1. Zr5C2N3 (space group I4/mmm): DFT-PBEsol conventional cell volume 244.0 Å³, number of formula units Z 2
2. K3Ta2O7 (space group I4/mmm): DFT (r2SCAN) conventional cell volume 347.3 Å³, number of formula units Z 2, volume per atom 14.47 Å³
3. ZrGe2 (space group Fddd): optB86b-vdW conventional cell volume 431.8 Å³, number of atoms in the cell 24
4. Na4Ba3As4 (space group Immm): r²SCAN+rVV10 conventional cell volume (Z = 2) 605.7 Å³
5. BaPb14Ti16SnO48 (space group Pmm2): DFT (r2SCAN) conventional cell volume 1065 Å³, number of atoms in the cell 80
6. Sc2Rh5ZnB2 (space group P4/mbm): DFT (r2SCAN) conventional cell volume 261.6 Å³, number of atoms in the cell 20, volume per atom 13.08 Å³
7. LaScO3 (space group P3m1): DFT (LDA) conventional cell volume 66.27 Å³, number of formula units Z 1
8. BaZn2GeAs (space group I4mm): DFT (LDA) conventional cell volume 208.9 Å³, number of formula units Z 2
9. TaRh (space group P4/mmm): DFT-PBEsol conventional cell volume (Z = 1) 30.78 Å³
10. MgPb2Zn3S6 (space group P4/mmm): DFT-PBE conventional cell volume 261.3 Å³, number of formula units Z 1
11. Ba2BiInS5 (space group Cmc21): DFT (r2SCAN) conventional cell volume 999.1 Å³, number of formula units Z 4
12. α-Al: rSCAN conventional cell volume (4 atoms) 63.45 Å³